Computed values

KGaH₃BP₂O₁₀ (space group C2/c); HSE06; ε_inf 2.54; refractive index 1.59; refractive index anisotropy (Δn) 0.042; sub-bandgap reflectance 0.052; electronic polarisability 14.9 Å³ per formula unit
K₃Pu₂O₇ (space group Cmc2₁); r²SCAN+U; ΔEf -2.55 eV per atom
LaMgCd2 (space group Fm-3m); r²SCAN; C_abs/V of a small sphere in water (400–700 nm) 18 μm²/μm³; C_abs/V of a small sphere in water (700–1350 nm) 3.9 μm²/μm³
CaYZnAl (space group P4mm); r²SCAN; λ_dip (reflectance) 690 nm; dip reflectance 50 %
BeSiAsP (space group I2₁2₁2₁); HSE06 + SOC; undoped a-axis Seebeck coefficient at 900 K 77 μV/K; undoped b-axis Seebeck coefficient at 900 K 147 μV/K; Seebeck coefficient along c at zero doping and T = 900 K -202 μV/K
RuSiON₅H₁₂F₇ (space group Pc); r²SCAN+rVV10 shifted to the HSE06 gap; optical absorption edge at 1 μm⁻¹ (direct transitions only) 5.57 eV; calculated blueshift of the absorption onset from the bandgap 0.92 eV; optical absorption edge at 10 μm⁻¹ (direct transitions only) 5.60 eV; direct absorption coefficient at 589 nm 0.00 per μm; ideal solar cell efficiency for a 0.5 μm thick absorber with direct absorption only 0.0 %
Nb₂TiTa₂C₅ (space group R3m), pressure: 4 GPa; TASK; calculated E_gap 0.00 eV
Cr₃CP (space group Cmcm); r²SCAN; Cr–C nearest-neighbor distance 1.91 Å; Cr–P nearest-neighbor distance 2.38 Å
tetragonal MgGeAs₂(001) grown on tetragonal AlInAs₂(001) [zincblende (100)]; r²SCAN+rVV10 (remark: not checked against measurements); Ev(MgGeAs₂) - Ev(AlInAs₂) 0.04 eV; Ec(MgGeAs₂) - Ec(AlInAs₂) 0.13 eV
Fm-3m BaF2(110) on P42/nmc ZrO2(100), fit 2; r²SCAN+rVV10; work of separation 0.980 J m-2; minimum interfacial distance 2.07 Å; interface dipole barrier -1.07 eV
Cd₂Hg₂S₂SeTe (space group Amm2); r²SCAN; mixing enthalpy with respect to Amm2 Cd₄S₂SeTe and Amm2 Hg₄S₂SeTe 4.057 meV per atom
TaWB (space group Cmcm); r²SCAN; occupation n_5d per Ta atom 3.9; occupied Ta 5d band center relative to the Fermi level -3.55 eV; occupation n_5d per W atom 4.9; occupied W 5d band center relative to the Fermi level -2.99 eV; occupation n_2p per B atom 2.6; occupied B 2p band center relative to the Fermi level -4.99 eV
Ca₅As₃F (space group I4/mcm); r²SCAN; E_hull 0.0 meV per atom; energy of cohesion 4.08 eV per atom; mass density 3.43 g/cm³
Mg₅NiO₆ (space group C2/m); PET-OMat-S (machine-learned potential); atomic volume 9.6 Å³ per atom
Eu₂Pt₃Si₅ (space group Ibam); r²SCAN; mass density 9.73 g/cm³
Ba₂AlH₇ (space group C2/c), at 600 kelvin; r²SCAN; median phonon MFP for thermal transport 26 nm; median heat-carrier speed 2.1 km s⁻¹; κ-weighted median phonon relaxation time 11 ps
CrPd₆Bi (space group P4/mmm); r²SCAN; largest on-site spin moment (sphere-integrated) 3.45 Bohr magnetons
ZrCuAl (space group P-6m2); r²SCAN; basal-plane resistivity due to electron-phonon scattering at 300 K 35.93 uOhm cm; phonon-limited electrical resistivity ρc at 300 K 89.97 uOhm cm; λep 0.261; electronic mean free path at T = 300 K 7.108 nm
UWB₄ (space group Cmmm), +3% (001) biaxial strain; HSE06 (remark: doubtful); magnetic moment per atom 0.31 μB/atom
Sm₃MnGaS₇ (space group P6₃), at 300 kelvin; r²SCAN; phonon frequency below which 50% of the heat is carried for a grain size of 100 nm 41 cm⁻¹; phonon frequency below which 90% of the heat is carried for a grain size of 100 nm 105 cm⁻¹
hexagonal Ho(0001) with a cubic Ir(111) overlayer; r²SCAN+rVV10; work of separation 5.01 J m-2; minimum interfacial distance 2.55 Å; contact potential difference (CPD) 2.26 eV
hexagonal Nb₂GaC(0001) deposited on hexagonal BN(0001); r²SCAN+rVV10 with HSE06 band edges (remark: this method failed a lab check: a barrier's change between two metals on one substrate); n-type Schottky barrier height 2.20 eV; p-type Schottky barrier height 3.32 eV
Ba₂CdWO₆ (space group I4/m); GGA-PBEsol; ΔEf -2.49 eV per atom
molybdenum diarsenide (space group C2/m), +0.8% (001) biaxial strain; PET-MAD-S 1.6 (machine-learned potential); lowest ω_opt(Γ) (< 0 if imaginary) 138.8 cm⁻¹